First-principles data

Sn₂PdCdO₆ [Cmmm], gap: HSE06, wavelength: 589, thickness: 500; r2SCAN+rVV10 with independent particles and HSE06's gap, at 589 nm; refractive index at 589 nm (for photon energies below the direct gap) 2.20; Δn at 589 nm (for hν < direct Eg) 0.070